First-principles data

Calculations on CuSi2P3 (Imm2) with HSE06 + spin-orbit coupling yield an intrinsic Seebeck coefficient along the a axis at 300 K of -97 μV/K, an intrinsic Seebeck coefficient along the a axis at 600 K of -59 μV/K, an intrinsic Seebeck coefficient along the a axis at 900 K of -49 μV/K, a thermoelectric power of the undoped crystal parallel to the b axis at 300 K of -318 μV/K, a thermoelectric power of the undoped crystal parallel to the b axis at 600 K of -219 μV/K and a thermoelectric power of the undoped crystal parallel to the b axis at 900 K of -207 μV/K.

With HSE06 + spin-orbit coupling, we obtain for CuGa3P2Se2 (P-4m2, tetragonal) an intrinsic Seebeck coefficient along the a axis at 900 K of -512 μV/K and an intrinsic Seebeck coefficient along the c axis at 900 K of -708 μV/K.

Calculations on CuMg14AlO16 (Pmmm, orthorhombic) with r2SCAN + spin-orbit coupling (remark: The undoped crystal's own electrons and holes change the coefficient by 10 μV/K or more up to 10¹⁸ per cm³ at 900 K, and the second set's often at heavier doping and lower temperature too. Those values hang on the gap, and on giving electrons and holes the same relaxation time. r2SCAN usually makes a gap too narrow. HSE06 gives these bands a gap of 2.64 eV) yield a thermoelectric power of the undoped crystal at 900 K of -592 μV/K.

With HSE06 + spin-orbit coupling, we obtain for kesterite Ag2ZnSnTe4 a thermoelectric power of the undoped crystal at 600 K of -296 μV/K and a thermoelectric power of the undoped crystal at 900 K of -133 μV/K.

Calculations on CaRu2As2 (I4/mmm) with r2SCAN + spin-orbit coupling (remark: The undoped crystal's own electrons and holes change the coefficient by 10 μV/K or more up to 10²¹ per cm³ at 300 K, up to 10²¹ at 600 K and up to 10²¹ at 900 K, and the second set's often at heavier doping and lower temperature too. Those values, of which some even have their sign reversed, hang on the overlap, and on giving electrons and holes the same relaxation time. r2SCAN can close a real gap. HSE06 gives these bands no gap) yield an intrinsic Seebeck coefficient along the a axis at 300 K of -1 μV/K, an intrinsic Seebeck coefficient along the a axis at 600 K of -3 μV/K, an intrinsic Seebeck coefficient along the a axis at 900 K of -3 μV/K, an intrinsic Seebeck coefficient along the c axis at 300 K of -2 μV/K, an intrinsic Seebeck coefficient along the c axis at 600 K of -3 μV/K and an intrinsic Seebeck coefficient along the c axis at 900 K of -5 μV/K.

With r2SCAN + spin-orbit coupling, we obtain for Ba2MgGa2P4 (C2/m, monoclinic) (remark: The undoped crystal's own electrons and holes change the coefficient by 10 μV/K or more up to 10¹⁹ per cm³ at 600 K and up to 10²⁰ at 900 K, and the second set's often at heavier doping and lower temperature too. Those values, of which some even have their sign reversed, hang on the gap, and on giving electrons and holes the same relaxation time. r2SCAN usually makes a gap too narrow. HSE06 gives these bands a gap of 0.91 eV) a thermoelectric power of the undoped crystal at 300 K of -197 μV/K, a thermoelectric power of the undoped crystal at 600 K of -104 μV/K and a thermoelectric power of the undoped crystal at 900 K of -70 μV/K.

Calculations on AgIn2PSe2 (I-4m2, tetragonal) with r2SCAN + spin-orbit coupling (remark: The undoped crystal's own electrons and holes change the coefficient by 10 μV/K or more up to 10¹⁹ per cm³ at 600 K and up to 10¹⁹ at 900 K, and the second set's often at heavier doping and lower temperature too. Those values, of which some even have their sign reversed, hang on the gap, and on giving electrons and holes the same relaxation time. r2SCAN usually makes a gap too narrow. HSE06 gives these bands a gap of 0.81 eV) yield a thermoelectric power of the undoped crystal at 300 K of -449 μV/K, a thermoelectric power of the undoped crystal at 600 K of -215 μV/K and a thermoelectric power of the undoped crystal at 900 K of -144 μV/K.

With HSE06 + spin-orbit coupling, we obtain for Ag2CO3 (P21/m) a Seebeck coefficient S of the undoped material in its most conductive direction at 900 K of -351 μV/K and a Seebeck coefficient S of the undoped material at 900 K along the axis of second-highest conductivity of 139 μV/K.

With r2SCAN + spin-orbit coupling, we obtain for RhNb3(PO4)6 (R3, rhombohedral) (remark: The undoped crystal's own electrons and holes change the coefficient by 10 μV/K or more up to 10¹⁸ per cm³ at 900 K, and the second set's often at heavier doping and lower temperature too. Those values hang on the gap, and on giving electrons and holes the same relaxation time. r2SCAN usually makes a gap too narrow. HSE06 gives these bands a gap of 3.23 eV; The holes are so heavy that they may hop rather than move in bands, which the calculation assumes) a thermoelectric power of the undoped crystal at 900 K of -1112 μV/K.

With r2SCAN + spin-orbit coupling, we obtain for Ca5Ge3 (I4/mcm) (remark: The undoped crystal's own electrons and holes change the coefficient by 10 μV/K or more up to 10²¹ per cm³ at 300 K, up to 10²¹ at 600 K and up to 10²¹ at 900 K, and the second set's often at heavier doping and lower temperature too. Those values, of which some even have their sign reversed, hang on the overlap, and on giving electrons and holes the same relaxation time. r2SCAN can close a real gap. HSE06 gives these bands no gap) a thermoelectric power of the undoped crystal at 300 K of -7 μV/K, a thermoelectric power of the undoped crystal at 600 K of -31 μV/K and a thermoelectric power of the undoped crystal at 900 K of -45 μV/K.

With r2SCAN + spin-orbit coupling, we obtain for ordered CdTe0.5Se0.5 (R3m, rhombohedral) (remark: The undoped crystal's own electrons and holes change the coefficient by 10 μV/K or more up to 10¹⁸ per cm³ at 600 K and up to 10¹⁹ at 900 K, and the second set's often at heavier doping and lower temperature too. Those values, of which some even have their sign reversed, hang on the gap, and on giving electrons and holes the same relaxation time. r2SCAN usually makes a gap too narrow. HSE06 gives these bands a gap of 0.77 eV) an intrinsic Seebeck coefficient along the a axis at 300 K of -252 μV/K, an intrinsic Seebeck coefficient along the a axis at 600 K of -156 μV/K, an intrinsic Seebeck coefficient along the a axis at 900 K of -118 μV/K, an intrinsic Seebeck coefficient along the c axis at 300 K of -746 μV/K, an intrinsic Seebeck coefficient along the c axis at 600 K of -418 μV/K and an intrinsic Seebeck coefficient along the c axis at 900 K of -307 μV/K.

With HSE06 + spin-orbit coupling, we obtain for ordered Hf0.5Ti0.5Se2 (P2/m, monoclinic) a thermopower S at 300 K (undoped, direction of third-highest electrical conductivity) of -117 μV/K, a thermopower S at 600 K (undoped, direction of third-highest electrical conductivity) of 105 μV/K and a thermopower S at 900 K (undoped, direction of third-highest electrical conductivity) of 192 μV/K.